DFT results

We ran r2SCAN on rhombohedral TlAg$_{2}$AlF$_{6}$ (space group R$\bar{3}$, rhombohedral) and found that its calculated E$_{g}$^dir is 3.21 eV and its calculated band-gap energy (incl. SOC) is 3.04 eV. We ran anisotropic Eliashberg theory in r²SCAN on tetragonal LiLaMg$_{2}$ (space group P4$_{2}$/mmc, tetragonal) and found that its T$_{c}$ (anisotropic Eliashberg, r2SCAN) is 0.0 K.